Compound  Space group  System  Functional  Result
BeZnS2  P3m1  -  PET-OMAD-S (machine-learned potential)  shear modulus (Hill average) 45.72 GPa; Young's modulus (Hill average) 116.2 GPa; elastic constant C11 143.7 GPa; elastic constant C12 57.72 GPa; elastic constant C13 42.93 GPa; elastic constant C33 188.4 GPa
Ni3Sn-type Mg₀.₇₅Cd₀.₂₅  -  -  DFT (PBEsol)  shear modulus (Hill average) 25.24 GPa; Young's modulus (Hill average) 63.64 GPa; elastic constant C11 79.61 GPa; elastic constant C12 26.82 GPa; elastic constant C13 27.94 GPa; elastic constant C33 74.66 GPa
Na₃AgBr₄  Pm3̄m  -  PET-OMAD-S (machine-learned potential)  shear modulus (Hill average) 12.80 GPa; Young's modulus (Hill average) 33.60 GPa; highest zone-centre vibration of the computed cell 164.8 cm⁻¹; energy of mixing from AgBr and NaBr in the Fm-3m structure 5.226 meV/atom; Poisson's ratio (Hill average) 0.312; longitudinal speed of sound in a polycrystal 3.364 km/s
CaMg₂Bi₂  P3̄m1  under 1 GPa pressure  PET-OMAD-S (machine-learned potential)  shear modulus (Hill average) 25.77 GPa; Young's modulus (Hill average) 63.80 GPa; elastic constant C11 77.94 GPa; elastic constant C12 28.77 GPa; elastic constant C13 22.61 GPa; elastic constant C33 64.08 GPa